At the r2SCAN+rVV10 level, ordered CuIn<sub>0.5</sub>Ga<sub>0.5</sub>TeSe (C2, #5) (300 K) shows a frequency below which heat is carried in 100 nm grains (50%) of 41 cm-1 and a frequency below which heat is carried in 100 nm grains (90%) of 88 cm-1.

According to r2SCAN meta-GGA, Sc3Co2Ga4 (C2/m) has a field gradient Vzz (Co) of 3.77 ×10²¹ V/m², a field gradient's asymmetry (Co) of 0.81, a quadrupole coupling size (Co) of 38.3 MHz and a highest NQR line (Co) of 7.63 MHz.

At the r2SCAN meta-GGA level, YAuZn<sub>4</sub> (P-6m2, #187) shows a bulk modulus of 102 GPa.

According to DFT (PBEsol), K2AuCuTe2 (C2/m) has a median energy of the optical transitions of 3.701 eV.

According to HSE06 hybrid DFT, WMo<sub>3</sub>S<sub>8</sub> (P-6m2, #187) has an electronic permittivity of 11.1, a refractive index of 3.33, a birefringence of 1.414, a reflectance below the gap of 0.289 and an electronic polarisability of 39.9 Å³ per formula unit.

According to r2SCAN meta-GGA, germanium(II) telluride (Pnma, #62) has a Frohlich mass (hole) of 0.27 m_e and a Frohlich mass (electron) of 0.33 m_e.

At the r2SCAN meta-GGA level, SrNi<sub>2</sub>Al<sub>9</sub> (P6/mmm, #191) shows a rms displacement at 298 K (Sr, c) of 0.094 Å, a rms displacement at 298 K (Sr, perpendicular to c) of 0.130 Å, a rms displacement at 298 K (Ni, c) of 0.072 Å, a rms displacement at 298 K (Ni, perpendicular to c) of 0.068 Å, a rms displacement at 298 K (Al, c) of 0.086 Å and a rms displacement at 298 K (Al, perpendicular to c) of 0.093 Å.

According to r2SCAN meta-GGA, CuSiBiS (R3m) has a calculated band gap of 0.3 eV.